First-principles data

the samarium ruthenium boride SmRu<sub>3</sub>B<sub>2</sub> (P6/mmm, no. 191) was studied in r2SCAN meta-GGA, where its V<sub>zz</sub> at the Ru nucleus equals -6.58 ×10²¹ V/m², its asymmetry parameter of the electric field gradient at Ru equals 0.89, its Ru quadrupolar coupling constant C<sub>Q</sub> (absolute value) equals 73.2 MHz, its highest Ru NQR frequency equals 19.7 MHz, its V<sub>zz</sub> at the B nucleus equals -0.15 ×10²¹ V/m² and its asymmetry parameter of the electric field gradient at B equals 0.00.